First-principles data

ZnBe2Te3 (No. 9), positive charge carriers (holes); r2SCAN + spin-orbit coupling; Seebeck coefficient at 900 K and a carrier concentration of 1e+18 cm⁻³ 605 μV K⁻¹; Seebeck coefficient at 900 K and a carrier concentration of 1e+19 cm⁻³ 408 μV K⁻¹; Seebeck coefficient at 900 K and a carrier concentration of 1e+20 cm⁻³ 220 μV K⁻¹; Seebeck coefficient at 900 K and a carrier concentration of 1e+21 cm⁻³ 82 μV K⁻¹
Sr2MgCrN4 (No. 59), positive charge carriers (holes); HSE06 + spin-orbit coupling; Seebeck coefficient at 900 K and a carrier concentration of 1e+18 cm⁻³ 803 μV K⁻¹; Seebeck coefficient at 900 K and a carrier concentration of 1e+19 cm⁻³ 604 μV K⁻¹; Seebeck coefficient at 900 K and a carrier concentration of 1e+20 cm⁻³ 407 μV K⁻¹; Seebeck coefficient at 900 K and a carrier concentration of 1e+21 cm⁻³ 216 μV K⁻¹
Li8SnO6 (R-3), electrons; r2SCAN + spin-orbit coupling; Seebeck coefficient at 900 K and a carrier concentration of 1e+18 cm⁻³ -578 μV K⁻¹; Seebeck coefficient at 900 K and a carrier concentration of 1e+19 cm⁻³ -381 μV K⁻¹; Seebeck coefficient at 900 K and a carrier concentration of 1e+20 cm⁻³ -193 μV K⁻¹; Seebeck coefficient at 900 K and a carrier concentration of 1e+21 cm⁻³ -60 μV K⁻¹
Sc2SnTe4 (No. 12), n-type carriers; HSE06 + spin-orbit coupling; Seebeck coefficient at 900 K and a carrier concentration of 1e+18 cm⁻³ -72 μV K⁻¹; Seebeck coefficient at 900 K and a carrier concentration of 1e+19 cm⁻³ -171 μV K⁻¹; Seebeck coefficient at 900 K and a carrier concentration of 1e+20 cm⁻³ -246 μV K⁻¹; Seebeck coefficient at 900 K and a carrier concentration of 1e+21 cm⁻³ -96 μV K⁻¹